HfGe8Si3Se24 in P1
functional: r2SCAN+rVV10
magnetic moment per formula unit: 0.00 μB

CaPtAs in P63/mmc
functional: DFT (r2SCAN)
magnetic moment per formula unit: 0.00 μB

double perovskite La2NiTiO6
functional: DFT (PBE)
magnetic moment per formula unit: 0.00 μB

ScRuSi in P-62m
functional: DFT (r2SCAN)
magnetic moment per formula unit: 0.00 μB

Li3Fe2O5 in Immm
functional: DFT (r2SCAN)
magnetic moment per formula unit: 0.00 μB

Ti2IrAg2 in I4/mmm
functional: DFT (r2SCAN)
magnetic moment per formula unit: 0.00 μB

chalcopyrite AuInTe2
functional: r2SCAN+rVV10
magnetic moment per formula unit: 0.00 μB

AuAlSi2As4 in I-4
functional: DFT (r2SCAN)
magnetic moment per formula unit: 0.00 μB